Computed values

NaCl-type lanthanum nitride, n-type carriers | r2SCAN+SOC (remark: The undoped crystal's own electrons and holes change the coefficient by 10 μV/K or more up to 10¹⁹ per cm³ at 300 K, up to 10²⁰ at 600 K and up to 10²⁰ at 900 K, and the second set's often at heavier doping and lower temperature too. Those values hang on the gap, and on giving electrons and holes the same relaxation time. r2SCAN usually makes a gap too narrow. HSE06 gives these bands a gap of 0.65 eV) | maximum power factor per unit relaxation time (PF/τ) at 300 K 8.8 ×10¹⁰ W/(m K² s) | maximum power factor per unit relaxation time (PF/τ) at 600 K 24 ×10¹⁰ W/(m K² s) | maximum power factor per unit relaxation time (PF/τ) at 900 K 43 ×10¹⁰ W/(m K² s)
RuGa₃ [P4₂/mnm], holes | HSE06+SOC | maximum power factor per unit relaxation time (PF/τ) at 300 K 10 ×10¹⁰ W/(m K² s) | maximum power factor per unit relaxation time (PF/τ) at 600 K 28 ×10¹⁰ W/(m K² s) | maximum power factor per unit relaxation time (PF/τ) at 900 K 54 ×10¹⁰ W/(m K² s)
4H-silicon carbide [P6₃mc], n-type carriers | r2SCAN+SOC | maximum power factor per unit relaxation time (PF/τ) at 300 K 13 ×10¹⁰ W/(m K² s) | maximum power factor per unit relaxation time (PF/τ) at 600 K 44 ×10¹⁰ W/(m K² s) | maximum power factor per unit relaxation time (PF/τ) at 900 K 83 ×10¹⁰ W/(m K² s)
BiZnInS₄ [Imma], n-type carriers | HSE06+SOC | maximum power factor per unit relaxation time (PF/τ) at 300 K 2.3 ×10¹⁰ W/(m K² s) | maximum power factor per unit relaxation time (PF/τ) at 600 K 8.9 ×10¹⁰ W/(m K² s) | maximum power factor per unit relaxation time (PF/τ) at 900 K 21 ×10¹⁰ W/(m K² s)
Ag₂GaAlTe₄ [I4̄], n-type carriers | HSE06+SOC | maximum power factor divided by relaxation time at 300 K with a Seebeck coefficient magnitude of at least 100 μV/K 1.4 ×10¹⁰ W/(m K² s) | maximum power factor divided by relaxation time at 600 K with a Seebeck coefficient magnitude of at least 100 μV/K 12 ×10¹⁰ W/(m K² s)
MgZn₂F₆ [P3̄1m], n-type carriers | HSE06+SOC | maximum power factor per unit relaxation time (PF/τ) at 300 K 3.0 ×10¹⁰ W/(m K² s) | maximum power factor per unit relaxation time (PF/τ) at 600 K 8.3 ×10¹⁰ W/(m K² s) | maximum power factor per unit relaxation time (PF/τ) at 900 K 15 ×10¹⁰ W/(m K² s)
NbOI3 [C2], electrons | HSE06+SOC | maximum power factor per unit relaxation time (PF/τ) at 300 K 8.0 ×10¹⁰ W/(m K² s) | maximum power factor per unit relaxation time (PF/τ) at 600 K 9.5 ×10¹⁰ W/(m K² s) | maximum power factor per unit relaxation time (PF/τ) at 900 K 9.7 ×10¹⁰ W/(m K² s)
BaGa2Sb2O7 [R32], holes | r2SCAN+SOC | maximum power factor per unit relaxation time (PF/τ) at 300 K 13 ×10¹⁰ W/(m K² s) | maximum power factor per unit relaxation time (PF/τ) at 600 K 23 ×10¹⁰ W/(m K² s) | maximum power factor per unit relaxation time (PF/τ) at 900 K 25 ×10¹⁰ W/(m K² s)
Sr₆Se₅ [C2/m], n-type carriers | HSE06+SOC | maximum power factor per unit relaxation time (PF/τ) at 300 K 11 ×10¹⁰ W/(m K² s) | maximum power factor per unit relaxation time (PF/τ) at 600 K 26 ×10¹⁰ W/(m K² s) | maximum power factor per unit relaxation time (PF/τ) at 900 K 38 ×10¹⁰ W/(m K² s)
SrIn2O4 [Pnma], electrons | r2SCAN+SOC | maximum power factor per unit relaxation time (PF/τ) at 300 K 2.1 ×10¹⁰ W/(m K² s) | maximum power factor per unit relaxation time (PF/τ) at 600 K 5.9 ×10¹⁰ W/(m K² s) | maximum power factor per unit relaxation time (PF/τ) at 900 K 11 ×10¹⁰ W/(m K² s)
Ag₂HgSiSe₂S₂ [Fmm2], n-type carriers | r2SCAN+SOC (remark: The undoped crystal's own electrons and holes change the coefficient by 10 μV/K or more up to 10¹⁸ per cm³ at 600 K and up to 10¹⁹ at 900 K, and the second set's often at heavier doping and lower temperature too. Those values hang on the gap, and on giving electrons and holes the same relaxation time. r2SCAN usually makes a gap too narrow. HSE06 gives these bands a gap of 1.08 eV) | maximum power factor divided by relaxation time at 300 K with a Seebeck coefficient magnitude of at least 100 μV/K 1.5 ×10¹⁰ W/(m K² s) | maximum power factor divided by relaxation time at 600 K with a Seebeck coefficient magnitude of at least 100 μV/K 4.2 ×10¹⁰ W/(m K² s)
BeZnGe₂As₄ [I4̄], n-type carriers | HSE06+SOC | maximum power factor divided by relaxation time at 300 K with a Seebeck coefficient magnitude of at least 100 μV/K 5.2 ×10¹⁰ W/(m K² s) | maximum power factor divided by relaxation time at 600 K with a Seebeck coefficient magnitude of at least 100 μV/K 52 ×10¹⁰ W/(m K² s)
Sr₂In₂O₅ [C2/m], holes | r2SCAN+SOC | maximum power factor per unit relaxation time (PF/τ) at 300 K 18 ×10¹⁰ W/(m K² s) | maximum power factor per unit relaxation time (PF/τ) at 600 K 33 ×10¹⁰ W/(m K² s) | maximum power factor per unit relaxation time (PF/τ) at 900 K 38 ×10¹⁰ W/(m K² s)
SbSeS₅ [P1], holes | r2SCAN+SOC | maximum power factor per unit relaxation time (PF/τ) at 300 K 9.7 ×10¹⁰ W/(m K² s) | maximum power factor per unit relaxation time (PF/τ) at 600 K 11 ×10¹⁰ W/(m K² s) | maximum power factor per unit relaxation time (PF/τ) at 900 K 11 ×10¹⁰ W/(m K² s)
PbSnTe₂ [R3̄m], n-type carriers | HSE06+SOC | maximum power factor divided by relaxation time at 300 K with a Seebeck coefficient magnitude of at least 100 μV/K 3.6 ×10¹⁰ W/(m K² s) | maximum power factor divided by relaxation time at 600 K with a Seebeck coefficient magnitude of at least 100 μV/K 25 ×10¹⁰ W/(m K² s)
Ca₆GeO₈ [Fm3̄m], n-type carriers | HSE06+SOC | maximum power factor per unit relaxation time (PF/τ) at 300 K 2.7 ×10¹⁰ W/(m K² s) | maximum power factor per unit relaxation time (PF/τ) at 600 K 7.5 ×10¹⁰ W/(m K² s) | maximum power factor per unit relaxation time (PF/τ) at 900 K 14 ×10¹⁰ W/(m K² s)
Ba2V2O7 [P-1], holes | HSE06+SOC | maximum power factor per unit relaxation time (PF/τ) at 300 K 9.6 ×10¹⁰ W/(m K² s) | maximum power factor per unit relaxation time (PF/τ) at 600 K 9.1 ×10¹⁰ W/(m K² s) | maximum power factor per unit relaxation time (PF/τ) at 900 K 8.8 ×10¹⁰ W/(m K² s)
Mg(NO3)2 [Pa-3], electrons | r2SCAN+SOC (remark: The electrons are so heavy that they may hop rather than move in bands, which the calculation assumes) | maximum power factor per unit relaxation time (PF/τ) at 300 K 4.5 ×10¹⁰ W/(m K² s) | maximum power factor per unit relaxation time (PF/τ) at 600 K 3.4 ×10¹⁰ W/(m K² s) | maximum power factor per unit relaxation time (PF/τ) at 900 K 2.9 ×10¹⁰ W/(m K² s)
SrZrSiO₅ [C2/c], n-type carriers | HSE06+SOC | maximum power factor divided by relaxation time at 300 K with a Seebeck coefficient magnitude of at least 100 μV/K 5.1 ×10¹⁰ W/(m K² s)
strontium nitride chloride [R3̄m], n-type carriers | HSE06+SOC | maximum power factor per unit relaxation time (PF/τ) at 300 K 11 ×10¹⁰ W/(m K² s) | maximum power factor per unit relaxation time (PF/τ) at 600 K 35 ×10¹⁰ W/(m K² s) | maximum power factor per unit relaxation time (PF/τ) at 900 K 65 ×10¹⁰ W/(m K² s)
Fe₂TiSi [Fm3̄m], n-type carriers | r2SCAN+SOC (remark: The undoped crystal's own electrons and holes change the coefficient by 10 μV/K or more up to 10¹⁸ per cm³ at 600 K and up to 10²⁰ at 900 K, and the second set's often at heavier doping and lower temperature too. Those values, of which some even have their sign reversed, hang on the gap, and on giving electrons and holes the same relaxation time) | maximum power factor per unit relaxation time (PF/τ) at 300 K 47 ×10¹⁰ W/(m K² s) | maximum power factor per unit relaxation time (PF/τ) at 600 K 73 ×10¹⁰ W/(m K² s) | maximum power factor per unit relaxation time (PF/τ) at 900 K 82 ×10¹⁰ W/(m K² s)
Lu₃NbO₇ [P1̄], holes | HSE06+SOC | maximum power factor per unit relaxation time (PF/τ) at 300 K 9.4 ×10¹⁰ W/(m K² s) | maximum power factor per unit relaxation time (PF/τ) at 600 K 13 ×10¹⁰ W/(m K² s) | maximum power factor per unit relaxation time (PF/τ) at 900 K 15 ×10¹⁰ W/(m K² s)
ZnSb₂ [P2₁/c], holes | HSE06+SOC | maximum power factor per unit relaxation time (PF/τ) at 300 K 8.2 ×10¹⁰ W/(m K² s) | maximum power factor per unit relaxation time (PF/τ) at 600 K 17 ×10¹⁰ W/(m K² s) | maximum power factor per unit relaxation time (PF/τ) at 900 K 25 ×10¹⁰ W/(m K² s)
Cu2HgSnTe4 [I-42m], electrons | HSE06+SOC | maximum power factor per unit relaxation time (PF/τ) at 300 K 3.8 ×10¹⁰ W/(m K² s) | maximum power factor per unit relaxation time (PF/τ) at 600 K 11 ×10¹⁰ W/(m K² s) | maximum power factor per unit relaxation time (PF/τ) at 900 K 19 ×10¹⁰ W/(m K² s)